Computed values

TlZrS2 (P63/mmc); r²SCAN; unit cell volume: 193.4 Å³; number of formula units Z: 2
Zr3Pt (P63/mmc); r²SCAN; unit-cell volume (Z = 2): 162.1 Å³; volume per atom: 20.26 Å³
BaCa8As6 (R-3); r²SCAN; unit cell volume (hexagonal axes, Z = 3): 1359 Å³
CdTl4Sb4Se (R3m); optB88-vdW; volume of the conventional unit cell (hexagonal axes, Z = 3): 1140 Å³
Cr2ZnGe (P4/mmm); r²SCAN; unit cell volume: 59.16 Å³; number of formula units Z: 1; volume per atom: 14.79 Å³
fcc elemental rhodium; r²SCAN; unit cell volume: 54.88 Å³; number of atoms in the cell: 4
Zr2Co3Al (P63/mmc); r²SCAN+rVV10; unit cell volume (Z = 2): 168.5 Å³; volume per atom: 14.04 Å³
CoPdNi (P3m1); PBEsol; cell volume V: 36.02 Å³; number of formula units Z: 1
RbAg2CrCl8 (P-1); r²SCAN+U+rVV10; unit-cell volume: 309.2 Å³; number of formula units Z: 1
Lu2BiO2 (I4/mmm); PBEsol; cell volume V: 185.9 Å³; number of atoms in the cell: 10
potassium tetrafluoroferrate(III) (P21/c); r²SCAN+rVV10; cell volume (12 atoms): 168.1 Å³
SeOH2 (Pca21); HSE06+D3; cell volume (16 atoms): 214.7 Å³